First-principles data

According to r²SCAN+rVV10, tetragonal Tl<sub>4</sub>SnSe<sub>3</sub> [#140] has a convex hull distance ΔE<sub>hull</sub> of 35 meV atom⁻¹, a cohesive energy of the solid of 3.03 eV per atom, a DOS at the Fermi level of 0.004 per eV per atom, an unrenormalised electronic heat capacity coefficient of 0.08 mJ/(mol K²), a calculated density of 8.77 g/cc and a formation enthalpy with spin-orbit coupling of -0.355 eV per atom. As measured, Tl4SnSe3 (P4/ncc) has a density of 8.25 g/cm³ (directly measured).

According to PBEsol+DMFT, tetragonal Ti<sub>3</sub>Au<sub>5</sub> [#123] has a γ<sub>el</sub> of 25.952 mJ/(mol K²).

According to r²SCAN+U, tetragonal Zn<sub>2</sub>MnO<sub>4</sub> [#95] has a constant-volume heat capacity (Cv, 50 K) of 16.1 J/(mol K), a constant-volume heat capacity (Cv, 100 K) of 49.0 J/(mol K), a constant-volume heat capacity (Cv, 200 K) of 102.9 J/(mol K), a constant-volume heat capacity (Cv, 298 K) of 132.3 J/(mol K), a constant-volume heat capacity (Cv, 600 K) of 161.7 J/(mol K) and a constant-volume heat capacity (Cv, 1000 K) of 170.1 J/(mol K).

At the r2SCAN level, trigonal BiSnIrO<sub>6</sub> [#163] shows a convex hull distance ΔE<sub>hull</sub> of 72 meV atom⁻¹, a cohesive energy of the solid of 4.55 eV per atom, a DOS at the Fermi level of 0.34 per eV per atom, an unrenormalised electronic heat capacity coefficient of 7.20 mJ/(mol K²), a calculated density of 8.51 g/cc and a formation enthalpy with spin-orbit coupling of -1.203 eV per atom.

According to r2SCAN, tetragonal PbZrO<sub>4</sub> [#109] has a constant-volume heat capacity (Cv, 50 K) of 21.6 J/(mol K), a constant-volume heat capacity (Cv, 100 K) of 54.0 J/(mol K), a constant-volume heat capacity (Cv, 200 K) of 97.8 J/(mol K), a constant-volume heat capacity (Cv, 298 K) of 120.0 J/(mol K), a constant-volume heat capacity (Cv, 600 K) of 140.4 J/(mol K) and a constant-volume heat capacity (Cv, 1000 K) of 146.4 J/(mol K).

At the r2SCAN level, monoclinic Mg<sub>2</sub>InGe [#11] shows a convex hull distance ΔE<sub>hull</sub> of 143 meV atom⁻¹, a cohesive energy of the solid of 2.55 eV per atom, a DOS at the Fermi level of 0.26 per eV per atom, an unrenormalised electronic heat capacity coefficient of 2.44 mJ/(mol K²) and a calculated density of 4.57 g/cc.

According to r2SCAN, Cu2GeSeS2 [Imm2] has a vibrational entropy at 50 K of 24.0 J/(mol K), a vibrational entropy at 100 K of 69.0 J/(mol K), a vibrational entropy at 200 K of 144.0 J/(mol K), a vibrational entropy at 298 K of 196.8 J/(mol K), a vibrational entropy at 600 K of 296.4 J/(mol K) and a vibrational entropy at 1000 K of 372.0 J/(mol K).

At the r²SCAN+rVV10 level, rhombohedral UOCl [#166] shows a convex hull distance ΔE<sub>hull</sub> of 58 meV atom⁻¹, a cohesive energy of the solid of 6.30 eV per atom, a DOS at the Fermi level of 0.05 per eV per atom, an unrenormalised electronic heat capacity coefficient of 0.33 mJ/(mol K²), a calculated density of 7.69 g/cc and a formation enthalpy with spin-orbit coupling of -2.940 eV per atom. In the lab, UOCl (P4/nmm) shows a formation enthalpy of -833.9 kJ/mol, or -2.881 eV/atom (298.15 K, solution calorimetry). In the lab, UOCl (tetragonal, P4/nmm) shows a density of 8.78 g/cm³.

According to r²SCAN+U, La7Mo7O30 [R-3] has a vibrational entropy at 50 K of 75 J/(mol K), a vibrational entropy at 100 K of 255 J/(mol K), a vibrational entropy at 200 K of 625 J/(mol K), a vibrational entropy at 298 K of 928 J/(mol K), a vibrational entropy at 600 K of 1588 J/(mol K) and a vibrational entropy at 1000 K of 2121 J/(mol K).

According to r2SCAN, orthorhombic Tb<sub>3</sub>GaO<sub>6</sub> [#36] has a vibrational entropy at 50 K of 15 J/(mol K), a vibrational entropy at 100 K of 56 J/(mol K), a vibrational entropy at 200 K of 142 J/(mol K), a vibrational entropy at 298 K of 214 J/(mol K), a vibrational entropy at 600 K of 367 J/(mol K) and a vibrational entropy at 1000 K of 489 J/(mol K).

According to r2SCAN, tetragonal Ni<sub>15</sub>AlSn<sub>4</sub> [#123] has a convex hull distance ΔE<sub>hull</sub> of 10 meV atom⁻¹, a cohesive energy of the solid of 4.50 eV per atom, a DOS at the Fermi level of 0.52 per eV per atom, an unrenormalised electronic heat capacity coefficient of 24.4 mJ/(mol K²), a calculated density of 9.38 g/cc and a formation enthalpy with spin-orbit coupling of -0.182 eV per atom.

According to r²SCAN+rVV10, Ag(NO3)2 [P21/c] has a constant-volume heat capacity (Cv, 50 K) of 40.5 J/(mol K), a constant-volume heat capacity (Cv, 100 K) of 81.0 J/(mol K), a constant-volume heat capacity (Cv, 200 K) of 117.0 J/(mol K), a constant-volume heat capacity (Cv, 298 K) of 140.4 J/(mol K), a constant-volume heat capacity (Cv, 600 K) of 185.4 J/(mol K) and a constant-volume heat capacity (Cv, 1000 K) of 207.0 J/(mol K).

According to PBEsol+DMFT, orthorhombic NbCo<sub>6</sub>Ti<sub>5</sub> [#65] (under an applied pressure of 8 GPa) has a γ<sub>el</sub> of 69.26 mJ/(mol K²).

At the r2SCAN level, monoclinic Sc<sub>6</sub>PdAs<sub>2</sub>Se<sub>3</sub> [#12] shows a convex hull distance ΔE<sub>hull</sub> of 67 meV atom⁻¹, a cohesive energy of the solid of 5.03 eV per atom, a DOS at the Fermi level of 0.52 per eV per atom, an unrenormalised electronic heat capacity coefficient of 14.6 mJ/(mol K²) and a calculated density of 5.16 g/cc.

According to r2SCAN, CrFe2Rh5 [Pbam] has a convex hull distance ΔE<sub>hull</sub> of 55 meV atom⁻¹, a cohesive energy of the solid of 5.14 eV per atom, a DOS at the Fermi level of 0.88 per eV per atom, an unrenormalised electronic heat capacity coefficient of 16.56 mJ/(mol K²) and a calculated density of 10.48 g/cc.

According to r²SCAN+rVV10, orthorhombic Rb<sub>2</sub>S<sub>5</sub> [#19] has a vibrational entropy at 50 K of 49.0 J/(mol K), a vibrational entropy at 100 K of 114.8 J/(mol K), a vibrational entropy at 200 K of 205.8 J/(mol K), a vibrational entropy at 298 K of 267.4 J/(mol K), a vibrational entropy at 600 K of 382.9 J/(mol K) and a vibrational entropy at 1000 K of 471.1 J/(mol K).

At the r2SCAN level, tetragonal HfRhPtAu [#119] shows a convex hull distance ΔE<sub>hull</sub> of 53 meV atom⁻¹, a cohesive energy of the solid of 6.03 eV per atom, a DOS at the Fermi level of 0.38 per eV per atom, an unrenormalised electronic heat capacity coefficient of 3.56 mJ/(mol K²), a calculated density of 17.09 g/cc and a formation enthalpy with spin-orbit coupling of -0.809 eV per atom.

According to PBEsol+DMFT, tetragonal ZrWCoSi<sub>2</sub> [#119] (ε<sub>biax</sub> = -3% in the (110) plane) has a γ<sub>el</sub> of 19.380 mJ/(mol K²).

According to r2SCAN, tetragonal Sr<sub>2</sub>CuO<sub>2</sub>F<sub>2</sub> [#139] has a vibrational entropy at 50 K of 9.8 J/(mol K), a vibrational entropy at 100 K of 43.4 J/(mol K), a vibrational entropy at 200 K of 116.9 J/(mol K), a vibrational entropy at 298 K of 175.0 J/(mol K), a vibrational entropy at 600 K of 288.4 J/(mol K) and a vibrational entropy at 1000 K of 375.9 J/(mol K).

At the r2SCAN level, rhombohedral La<sub>2</sub>Mg<sub>15</sub>Zn<sub>2</sub> [#166] shows a convex hull distance ΔE<sub>hull</sub> of 55 meV atom⁻¹, a cohesive energy of the solid of 1.99 eV per atom, a DOS at the Fermi level of 0.41 per eV per atom, an unrenormalised electronic heat capacity coefficient of 18.2 mJ/(mol K²) and a calculated density of 2.85 g/cc.

At the PBEsol+DMFT level, 1T-PdSe2 [P-3m1] (+2% uniaxial strain along [0001]) shows a γ<sub>el</sub> of 3.075 mJ/(mol K²).

At the PBEsol+DMFT level, rhombohedral RuCo<sub>4</sub>NiIn<sub>2</sub> [#166] shows a γ<sub>el</sub> of 154.72 mJ/(mol K²).

According to PBEsol+DMFT, B19 VPt [#51] has a γ<sub>el</sub> of 6.238 mJ/(mol K²).

At the r2SCAN level, Ca3PtN [Pnma] shows a convex hull distance ΔE<sub>hull</sub> of 37 meV atom⁻¹, a cohesive energy of the solid of 4.24 eV per atom, a DOS at the Fermi level of 0.52 per eV per atom, an unrenormalised electronic heat capacity coefficient of 6.20 mJ/(mol K²), a calculated density of 5.15 g/cc and a formation enthalpy with spin-orbit coupling of -0.867 eV per atom.